First-principles data

Ga₅P₃Sb₂ [R3m] / DFT (LDA) / unit cell volume (hexagonal axes, 30 atoms) 684.6 Å³
Sn₃Si₃C₈ [R3m] / DFT (r2SCAN) / unit cell volume (hexagonal axes, 42 atoms) 513.2 Å³ / volume per atom 12.22 Å³
Al₄As₃P [I4̄2m] / DFT (r2SCAN) / unit cell volume 355.5 Å³ / number of formula units Z 2 / volume per atom 22.22 Å³
Ag4TiTe4 [I-42m] / GAM / unit cell volume 593.1 Å³ / number of atoms in the cell 18 / volume per atom 32.95 Å³
MoAu [Pmmn] / DFT (r2SCAN) / unit cell volume (Z = 2) 66.22 Å³
Rb₂Ta₁₅O₃₂ [R3̄] / DFT (r2SCAN) / unit cell volume (hexagonal axes, Z = 3) 1905 Å³ / volume per atom 12.96 Å³
NbWCN [P3m1] / DFT (r2SCAN) / unit cell volume (Z = 2) 86.50 Å³
In [I4/mmm] / LAK / unit cell volume (2 atoms) 58.18 Å³
Ti₂Ta₂WN₆ [C2/m] / DFT-PBEsol / unit cell volume (Z = 2) 226.4 Å³ / volume per atom 10.29 Å³
hexagonal NiSe [P63/mmc] / DFT (r2SCAN) / unit cell volume 60.90 Å³ / number of formula units Z 2
AuPO₄ [I4̄] / MACE-MPA-0 (machine-learned potential) / unit cell volume 162.1 Å³ / number of formula units Z 2 / volume per atom 13.51 Å³
Li₃YNp₂Se₆ [C2/m] / DFT (r2SCAN) / unit cell volume (Z = 2) 580.8 Å³
Na₄F [R3̄m] / DFT (r2SCAN) / unit cell volume (hexagonal axes, 15 atoms) 388.9 Å³
In₂Al₂N₃Sb [Cm] / DFT-PBEsol / unit cell volume 271.3 Å³ / number of formula units Z 2
Ti2Ru2Co2ZnAl [P-4m2] / SevenNet-0 (machine-learned potential) / unit cell volume 106.9 Å³ / number of formula units Z 1
CaLa₂SnO₆ [R3] / DFT (r2SCAN) / unit cell volume (hexagonal axes, 30 atoms) 436.0 Å³